Computed values

compound, symmetry, method, result
PrAlSn, I4_1md, DFT (PBE), unit cell volume 318.1 Å³; number of atoms in the cell 12; volume per atom 26.51 Å³
Cd6Se3TeS2, P31m, r2SCAN meta-GGA, unit cell volume 343.1 Å³; number of formula units Z 1
MgZnTiO4, Imma, r2SCAN meta-GGA, cell volume (Z = 4) 297.6 Å³
K2NaSbO4, P2/c, r2SCAN meta-GGA, conventional cell volume (16 atoms) 231.4 Å³; volume per atom 14.46 Å³
BaSrCa2Li, P4/mmm, r2SCAN+SOC, unit-cell volume (Z = 1) 241.2 Å³; volume per atom 48.24 Å³
RbLiH2I4, I222, HISS, cell volume 557.6 Å³; number of formula units Z 2; volume per atom 34.85 Å³
La2C2Se, C2/c, HSE06 hybrid DFT, unit-cell volume 434.2 Å³; number of atoms in the cell 20
C12H10Cl3N2Sb, P-1, r2SCAN+rVV10, cell volume V 665.8 Å³; number of formula units Z 2
Ba3Sc2O7, I4/mmm, r2SCAN meta-GGA, cell volume 378.0 Å³; number of formula units Z 2
MgFeIn4, Pmma, r2SCAN meta-GGA, unit-cell volume 264.7 Å³; number of atoms in the cell 12; volume per atom 22.06 Å³
CuAu-ordered Ga2SbAs, P-4m2, r2SCAN meta-GGA, cell volume V 102.9 Å³; number of formula units Z 1
NaAlTe2, I4/mcm, r2SCAN meta-GGA, volume of the conventional unit cell 470.9 Å³; number of formula units Z 4; volume per atom 29.43 Å³
VHfCN, P4/mmm, DFT (PBEsol), volume of the unit cell (Z = 1) 41.75 Å³
Rb3KCd2Pb2, Pm, PET-OMAD-S (machine-learned potential), unit cell volume 324.7 Å³; number of formula units Z 1
Au2Sn3, P6_3/mmc, PET-MAD-S 1.6 (machine-learned potential), unit cell volume 242.9 Å³; number of formula units Z 2; volume per atom 24.29 Å³
Sc3CoC4, Immm, r2SCAN meta-GGA, unit cell volume 176.6 Å³; number of atoms in the cell 16
MoSi2-type Au2Al, -, OFR2, unit cell volume (6 atoms) 97.00 Å³
NiGe2P3, Cm, DFT (PBEsol), volume of the unit cell (Z = 4) 439.7 Å³; volume per atom 18.32 Å³
Sc2NS, R3m, BEEF-vdW, unit cell volume (hexagonal axes) 175.3 Å³; number of formula units Z 3; volume per atom 14.61 Å³
Zr3NiAl3Si2, P-62m, r2SCAN meta-GGA, conventional cell volume 147.6 Å³; number of formula units Z 1
Re25Ge4, I-43m, r2SCAN meta-GGA, conventional cell volume 871.7 Å³; number of atoms in the cell 58
MgGa6, P4/nbm, r2SCAN meta-GGA, cell volume V (Z = 2) 261.9 Å³
LiAgNpCl6, P-31c, r2SCAN+U, unit-cell volume 452.9 Å³; number of atoms in the cell 18
BaLu2Se4, Fd-3m, AM05, volume of the unit cell (56 atoms) 1804 Å³; volume per atom 32.21 Å³
SrCuOS, Pmmm, DFT (PBE), unit cell volume 73.91 Å³; number of formula units Z 1
ZrRuFeSn, F-43m, HSE06 hybrid DFT, cell volume V (16 atoms) 252.0 Å³
La2Ni2I, C2/m, r2SCAN meta-GGA, volume of the conventional unit cell 264.7 Å³; number of atoms in the cell 10
Pd2GeSi, P21, PET-MAD-S 1.6 (machine-learned potential), unit cell volume 121.5 Å³; number of formula units Z 2; volume per atom 15.19 Å³
Y2CuO4, I4/mmm, PET-OMat-S (machine-learned potential), volume of the unit cell (Z = 2) 175.8 Å³; volume per atom 12.56 Å³
TaAu4, I4/mmm, r2SCAN meta-GGA, cell volume 174.8 Å³; number of atoms in the cell 10; volume per atom 17.48 Å³
SrSbS2Cl, C2/m, PET-MAD-S 1.6 (machine-learned potential), unit cell volume 586.9 Å³; number of atoms in the cell 20; volume per atom 29.34 Å³
Mo2Si, Fddd, r2SCAN meta-GGA, unit-cell volume 692.6 Å³; number of atoms in the cell 48